Simulation summary

Crystal; Symmetry; System; Functional; Remark; Result
Rb4Ca3Br10; I4/mmm; -; r2SCAN+rVV10; -; "linear pressure coefficient of Eg 103 meV/GPa; theoretical V(dE_g/dV) -2.13 eV; theoretical logarithmic volume derivative of the minimum direct bandgap -2.64 eV; inverse volume compressibility 20.7 GPa"
HfZr2Si2; P4/mbm; (110) surface, a half-occupied layer of Hf termination above Zr; DFT (r2SCAN); -; surface energy σ 2.4 J/m²
BeCdSn2As4; I-4; O on As's site; r2SCAN+rVV10 with HSE06 band edges; -; "0–0 transition energy for electron capture starting from charge state 0 0.64 eV; dFC (electron capture, initial charge state 0) 0.39 eV; mean energy of the phonons coupled to electron capture by a center of charge 0 25 meV; lower limit of the Huang-Rhys parameter for electron capture at q = 0 15.8; configuration-coordinate crossing-point barrier for electron capture by the 0 charge state 0.04 eV"
V3Ni12Al; P-6m2; -; DFT (r2SCAN); -; "Al-site Vzz 0.61 ×10²¹ V/m²; aluminum electric field gradient (EFG) asymmetry parameter 0.00; Al NQCC (absolute value) 2.17 MHz; highest-frequency Al NQR line 0.652 MHz"
Zr3Pd4; R-3; (10-10) surface; DFT (r2SCAN); -; surface energy σ 1.6 J/m²
TaNbWAg3; Pm; -; PET-OMat-S (machine-learned potential); -; minimum optical phonon frequency ω_min at the Γ point (imaginary modes negative) 12.40 cm⁻¹
CaZnP; C2/m; -; DFT (r2SCAN); -; "bandgap temperature coefficient dE_g/dT at 300 K -0.45 meV/K; band gap ZPR -96 meV; Eg(300 K) − Eg(static lattice) -186 meV; ΔEg (0 K → 300 K) -90 meV; mean ε∞ 9.90"
HgCoBr4; P-42c; -; r2SCAN+U+rVV10; -; cell volume per atom 31 Å^3/atom
BaWN3; P1; -; DFT (r2SCAN); -; E_form -0.8 eV/atom
Mg4ZnSe5; R-3m; -; SevenNet-l3i5 (machine-learned potential); -; E_form -1.0 eV/atom
Na3Ce2PuTe6; C2/m; -; r2SCAN+rVV10 shifted to the HSE06 gap; -; "theoretical onset energy in excess of the band gap Eg 0.46 eV; photon energy at which the direct absorption coefficient reaches 10 μm⁻¹ 3.50 eV; direct absorption coefficient at 589 nm 0.00 per μm; theoretical maximum power conversion efficiency of a 0.5 μm thick solar cell from direct absorption 10.3 %"
LaNb7O19; P321; -; DFT (r2SCAN); -; E_form -3.0 eV/atom
LaZrAu2Ge2; P-3m1; -; DFT-PBEsol; -; E_form -0.7 eV/atom
Sc5Ir4Si10; P4/mbm; -; DFT (r2SCAN); -; "elastic constant C11 292 GPa; elastic constant C12 97.0 GPa; elastic constant C13 92.1 GPa; elastic constant C33 236 GPa; elastic constant C44 41.3 GPa; elastic constant C66 84.9 GPa"
Bi4Mn3ScO12; C2; -; r2SCAN+U; -; magnetic moment 0.6 μ_B/atom
K2IBr; R-3m; -; r2SCAN+rVV10; -; "E_hull 6 meV per atom; cohesion energy 3.03 eV/atom; volumetric mass density 3.05 g cm⁻³; formation energy per atom including spin-orbit coupling -1.822 eV/atom"
Cr3Ru; P4/mmm; -; DFT (r2SCAN); -; magnetic moment 0.5 μ_B/atom
CoAs; Pnma; -; DFT (r2SCAN); -; "Bader partial charge averaged over Co sites 0.19 e; Bader partial charge averaged over As sites -0.19 e"
In6Bi2SbTe2Se; Cm; -; PET-MAD-S 1.6 (machine-learned potential); -; E_form -0.3 eV/atom
CsNaMnSe3; P21/m; -; hybrid DFT (HSE06); -; theoretical energy gap for one spin direction 2.78 eV
Sc3TiNi2; P4/mmm; -; DFT-PBEsol; -; cell volume per atom 17 Å^3/atom
monolayer HfSe2 on NbC(100); -; -; r2SCAN+rVV10; -; "work per unit area to rigidly separate the interface 0.838 J/m²; sheet-to-surface distance 2.884 Å; WF of the contact 3.732 eV; change in E_vac after adding the 2D layer 1.097 eV"
AgTlO2; R-3m; -; hybrid DFT (HSE06); doubtful; theoretical electronic band gap 0.2 eV
ThHg2; P63/mmc; -; PBEsol + SOC; -; ħω_ph at 50% of cumulative ρ(77 K) 8.3 meV